Calculated properties

At the PET-OMat-S (machine-learned potential) level, MgMoN2 (P63/mmc) shows a unit cell volume (8 atoms) of 78.42 Å³.

At the r2SCAN meta-GGA level, EuClF (P4/nmm) shows a unit cell volume of 130.0 Å³ and a number of formula units Z of 2.

According to DFT (PBEsol), Ba5BiPO2 (Cm) has a unit cell volume of 560.4 Å³ and a number of formula units Z of 2.

At the r2SCAN meta-GGA level, Rb2UTcO6 (Fm-3m) shows a unit cell volume (Z = 4) of 565.6 Å³.

According to r2SCAN-L, PbO (Amm2) has a unit cell volume of 304.8 Å³, a number of formula units Z of 6 and a volume per atom of 25.40 Å³.

According to MACE-MPA-0 (machine-learned potential), Hg5S4Se (Cm) has a unit cell volume of 557.5 Å³, a number of formula units Z of 2 and a volume per atom of 27.87 Å³.

At the r2SCAN meta-GGA level, delta-HfN (remark: doubtful: two programs disagree under PBEsol) shows a unit cell volume (8 atoms) of 91.81 Å³.

At the SevenNet-l3i5 (machine-learned potential) level, YTaN2O (Pmc21) shows a unit cell volume (10 atoms) of 134.4 Å³.

According to DFT (PBEsol), Sn2WSiO8 (R3m) has a unit cell volume (hexagonal axes) of 956.7 Å³ and a number of formula units Z of 3.

According to r2SCAN meta-GGA, Pb2ZrTiO6 (R3m) has a unit cell volume (hexagonal axes, 30 atoms) of 405.7 Å³.

According to r2SCAN+D3(BJ), CuAgSbO3 (Pc) has a unit cell volume of 316.5 Å³ and a number of formula units Z of 4.

According to r2SCAN+rVV10, C10H9IO2S (P-1) has a unit cell volume of 512.4 Å³ and a number of atoms in the cell of 46.

According to DFT-LDA, As2Te2Se (P21/m) has a unit cell volume of 265.3 Å³, a number of formula units Z of 2 and a volume per atom of 26.53 Å³.

At the DFT (PBE) level, Rb2CuF4 (Cmce) shows a unit cell volume (28 atoms) of 514.6 Å³.

At the r2SCAN meta-GGA level, Pd2GeSi (P4/mmm) shows a unit cell volume of 60.79 Å³, a number of formula units Z of 1 and a volume per atom of 15.20 Å³.

According to r2SCAN+D4, CuMo3Te3I (P-1) has a unit cell volume of 388.8 Å³ and a number of atoms in the cell of 16.

At the r2SCAN+rVV10 level, NaAlO2 (Pnma) shows a unit cell volume (16 atoms) of 183.8 Å³ and a volume per atom of 11.49 Å³.

According to r2SCAN meta-GGA, Pt4SiH2 (I4/mmm) has a unit cell volume of 175.1 Å³ and a number of formula units Z of 2.

According to DFT (PBEsol), BaSr2Li4 (Immm) has a unit cell volume of 519.5 Å³ and a number of atoms in the cell of 14.

According to DFT (PBEsol), ScIn3Al2N6 (P3m1) has a unit cell volume (12 atoms) of 162.9 Å³.

According to DFT-LDA, BeSe (P63/mmc) has a unit cell volume (4 atoms) of 56.37 Å³ and a volume per atom of 14.09 Å³.

According to PET-OMAD-S (machine-learned potential), K2PdC2 (P-3m1) has a unit cell volume of 117.0 Å³ and a number of atoms in the cell of 5.

According to PBE+D3(BJ), InTaS2Se2 (Pm) has a unit cell volume of 139.9 Å³ and a number of formula units Z of 1.

At the DFT-LDA level, Si6C3Sn2Ge (Fmm2) shows a unit cell volume (Z = 4) of 823.7 Å³.

At the r2SCAN meta-GGA level, V3Rh2Pt3 (Immm) shows a unit cell volume of 226.7 Å³, a number of atoms in the cell of 16 and a volume per atom of 14.17 Å³.

At the HSE06+D3 level, C3H9BrSn (P21/m) shows a unit cell volume of 358.3 Å³ and a number of atoms in the cell of 28.

At the r2SCAN+U level, CoSbO4 (I41md) shows a unit cell volume (24 atoms) of 259.2 Å³.

At the PBEsol+D3(BJ) level, half-Heusler LiZnAs (F-43m) shows a unit cell volume (12 atoms) of 195.6 Å³ and a volume per atom of 16.30 Å³.

At the r2SCAN+rVV10 level, CaLaCuSe3 (Cmcm) shows a unit cell volume (24 atoms) of 595.9 Å³ and a volume per atom of 24.83 Å³.

According to DFT (PBEsol), LaYO3 (P3m1) has a unit cell volume of 73.12 Å³ and a number of formula units Z of 1.

According to MS2, GaAlB2As4 (Amm2) has a unit cell volume of 287.7 Å³ and a number of formula units Z of 2.

At the r2SCAN+rVV10 level, C4H6Se4 (P21/c) shows a unit cell volume of 356.1 Å³ and a number of formula units Z of 2.